r2SCAN run on SiC3 (space group Pnma) finished: unit cell volume (16 atoms) = 262.2 Å³
PBEsol run on BaGeTeO₆ (space group P6̄c2) finished: unit cell volume (Z = 2) = 262.5 Å³